Calculated properties

Ca4AsS2Cl (I4/mmm) / WC / formation energy -1.96 eV per atom
zincblende BeSe, hole carriers / r2SCAN + spin-orbit coupling / peak thermoelectric power factor per relaxation time at 300 K 7.3 ×10¹⁰ W/(m K² s) / peak thermoelectric power factor per relaxation time at 600 K 26 ×10¹⁰ W/(m K² s) / peak thermoelectric power factor per relaxation time at 900 K 54 ×10¹⁰ W/(m K² s)